First-principles data

Compound  Symmetry  System  Method  Result
Pt3B2  R-3c  (10-11) slab, top layer Pt, then B  r2SCAN  work function 5.40 eV
ZnTaN2  Pmma  -  r2SCAN  density 8.74 g/cm³; energy above competing phases 150 meV/atom; cohesive energy 5.50 eV/atom; states at Fermi level 0.07 per eV per atom